First-principles data

## hexagonal La6PtSb2 (P-62m, No. 189)
r²SCAN+rVV10 results
calculated density: 7.51 g/cm³

## monoclinic In2Mg2Te5 (C2, No. 5)
r2SCAN results
calculated density: 4.71 g/cm³
formation energy with respect to competing phases: 20 meV atom⁻¹
E_coh: 2.89 eV/atom

## tetragonal Ca2Ga3PtZn4 (P-4m2, No. 115)
r2SCAN results
calculated density: 6.63 g/cm³

## orthorhombic Br3Cd2Li3MgTe3 (Pmn2_1, No. 31)
r2SCAN results
calculated density: 4.04 g/cm³
formation energy with respect to competing phases: 36 meV atom⁻¹
E_coh: 2.82 eV/atom

## orthorhombic OPPu (Cmcm, No. 63)
r2SCAN results
calculated density: 9.75 g/cm³

## Sr3V2MoGe3 (P21/c)
r2SCAN results
calculated density: 5.19 g/cm³
formation energy with respect to competing phases: 64 meV atom⁻¹
E_coh: 4.03 eV/atom
density of states at the Fermi level: 0.44 per eV per atom

## YTiGa (P4/nmm)
r2SCAN results
calculated density: 5.24 g/cm³

## trigonal H6IrY (P3_221, No. 154)
r2SCAN results
calculated density: 7.06 g/cm³
formation energy with respect to competing phases: -45 meV atom⁻¹
E_coh: 3.69 eV/atom

## rhombohedral HfIrPtSb2Sc (R3m, No. 160)
r²SCAN+rVV10 results
calculated density: 11.33 g/cm³
formation energy with respect to competing phases: 13 meV atom⁻¹
E_coh: 6.18 eV/atom

## amorphous Si92B8 oxide
r²SCAN+rVV10 results
remark: a learned potential made the glass; the cells have voids
mass density (ρ): 2.16 g/cm³

## tetragonal BaC2Pd (P4_1, No. 76)
r²SCAN+rVV10 results
calculated density: 6.37 g/cm³
formation energy with respect to competing phases: 154 meV atom⁻¹
E_coh: 5.72 eV/atom

## triclinic C17Fe5O16Pt (P-1, No. 2)
HSE06+D3 results
calculated density: 2.675 g/cm³
⟨d_NN⟩: 1.263 angstrom
a-axis length: 9.049 angstrom
unit cell dimension b: 9.386 angstrom
length of lattice vector c: 15.21 angstrom
average of the 3 shortest interatomic distances from the Pt site: 2.003 angstrom

## monoclinic Al9Cu3Na (C2/m, No. 12)
r2SCAN results
calculated density: 3.73 g/cm³
formation energy with respect to competing phases: 44 meV atom⁻¹
E_coh: 3.57 eV/atom
density of states at the Fermi level: 0.29 per eV per atom

## orthorhombic Sn2W3 (Pmma, No. 51)
r2SCAN results
calculated density: 11.23 g/cm³
formation energy with respect to competing phases: 89 meV atom⁻¹
E_coh: 6.00 eV/atom
density of states at the Fermi level: 0.31 per eV per atom

## PuNi3-type ThFe3 (R-3m)
r2SCAN results
calculated density: 10.13 g/cm³
formation energy with respect to competing phases: 54 meV atom⁻¹
E_coh: 4.93 eV/atom
density of states at the Fermi level: 0.91 per eV per atom

## melt-quenched amorphous Hf18.4Al12.4Ti4.6O64.6
r²SCAN+rVV10 results
remark: a learned potential made the glass
mass density (ρ): 7.094 g/cm³
Young's modulus E: 152.909 GPa
mean number of nearest neighbours around a cation: 5.802
average nearest-neighbor bond length: 2.010 angstrom
formation energy E_f: -3.512 eV/atom

## Ag4CdP12 (P21/c)
r2SCAN results
calculated density: 4.60 g/cm³
formation energy with respect to competing phases: 8 meV atom⁻¹
E_coh: 3.20 eV/atom

## tetragonal HfSbZr (P4/nmm, No. 129)
r2SCAN results
calculated density: 9.76 g/cm³
formation energy with respect to competing phases: 78 meV atom⁻¹
E_coh: 5.44 eV/atom
density of states at the Fermi level: 0.53 per eV per atom

## melt-quenched amorphous SiAsSe (atomic ratio Si:As:Se = 37:33:30)
r²SCAN+rVV10 results
remark: a learned potential made the glass
mass density (ρ): 3.720 g/cm³
Young's modulus E: 33.174 GPa
average coordination number Z: 3.057
average nearest-neighbor bond length: 2.368 angstrom
formation energy E_f: -0.114 eV/atom

## RbPO3 (Immm)
r2SCAN results
calculated density: 2.91 g/cm³
formation energy with respect to competing phases: 127 meV atom⁻¹
E_coh: 4.85 eV/atom

## Zn2PdIrS5 (Pm)
r²SCAN+rVV10 results
calculated density: 5.92 g/cm³
formation energy with respect to competing phases: 128 meV atom⁻¹
E_coh: 4.01 eV/atom
density of states at the Fermi level: 0.08 per eV per atom

## CaAg2Te2 (P-3m1)
r²SCAN+rVV10 results
calculated density: 6.28 g/cm³
formation energy with respect to competing phases: 23 meV atom⁻¹
E_coh: 3.51 eV/atom

## hexagonal ordered Mo2Ga0.5Al0.5C (P-6m2, No. 187)
r2SCAN results
calculated density: 7.92 g/cm³
formation energy with respect to competing phases: 58 meV atom⁻¹
E_coh: 5.67 eV/atom
density of states at the Fermi level: 0.54 per eV per atom

## triclinic Cd2MgS6Zn3 (P1, No. 1)
r2SCAN results
calculated density: 4.035 g/cm³
⟨d_NN⟩: 2.377 angstrom
a-axis length: 6.844 angstrom
unit cell dimension b: 6.850 angstrom
length of lattice vector c: 6.856 angstrom
average bond length from Zn to its 4 closest atoms: 2.349 angstrom